First-principles data

* CdHgZnTe3 (Imm2), -3% biaxial strain in the (001) plane: PBEsol total energy per atom referenced to zero strain 9.268 meV atom⁻¹, mean biaxial stress (tension positive) -1.552 GPa
* cassiterite (SnO₂), -3% biaxial strain in the (001) plane: PBEsol total energy per atom referenced to zero strain 21.69 meV atom⁻¹, mean biaxial stress (tension positive) -9.430 GPa
* cubic AlSb, +3.6% shear strain between [001] and [110]: MACE-MPA-0 (machine-learned potential) total energy per atom referenced to zero strain 3.914 meV atom⁻¹, stress in shear 1.161 GPa
* LiF (Fm3̄m, #225), +1% biaxial strain in the (111) plane: PET-OMat-S (machine-learned potential) total energy per atom referenced to zero strain 0.730 meV atom⁻¹, mean biaxial stress (tension positive) 1.397 GPa
* fluorite-type SrCl2 (Fm-3m), -4.5% uniaxial strain along [111]: r²SCAN total energy per atom referenced to zero strain 5.774 meV atom⁻¹, uniaxial stress (tension positive) -1.364 GPa
* wurtzite BeO, -0.5% biaxial strain in the (0001) plane: MACE-MPA-0 (machine-learned potential) total energy per atom referenced to zero strain 0.527 meV atom⁻¹, mean biaxial stress (tension positive) -2.417 GPa
* InScN₂ (R3m, #160), +1.6% biaxial strain in the (0001) plane, other dimensions held: PBEsol total energy per atom referenced to zero strain 7.712 meV atom⁻¹, mean biaxial stress (tension positive) 5.129 GPa
* hexagonal ZnS, +2% biaxial strain in the (0001) plane: LDA total energy per atom referenced to zero strain 7.273 meV atom⁻¹, mean biaxial stress (tension positive) 3.226 GPa
* AuScGe (P6₃mc, #186), -0.5% biaxial strain in the (0001) plane: PBEsol total energy per atom referenced to zero strain 0.794 meV atom⁻¹, mean biaxial stress (tension positive) -1.410 GPa
* Al₅YN₆ (P3m1, #156), +3% biaxial strain in the (11-20) plane: PET-OMat-S+D3(BJ) (machine-learned potential) total energy per atom referenced to zero strain 22.16 meV atom⁻¹, mean biaxial stress (tension positive) 10.20 GPa
* Hf₂TiO₆ (C222, #21), +3.6% shear strain between [100] and [010]: r²SCAN total energy per atom referenced to zero strain 1.567 meV atom⁻¹, stress in shear 0.612 GPa
* cubic GaAs, -1% uniaxial strain along [110]: PET-OMat-S (machine-learned potential) total energy per atom referenced to zero strain 0.783 meV atom⁻¹, uniaxial stress (tension positive) -1.040 GPa